At the HSE06 level, wurtzite SiGe [P63mc] (+2.4% shear strain between [11-20] and [0001]) shows a theoretical bandgap energy of 0.92 eV. Experimentally, Si0.5Ge0.5 (alloy, amorphous) has an optical gap of 1.43 eV (film, hydrogenated a-Si,Ge:H, about 50 at.% Ge, magnetron sputtered, Tauc plot).
At the r2SCAN level, Ti4Ir2Zn3 [C2/m] shows a mean interband ε″ (800–2500 nm) of 36.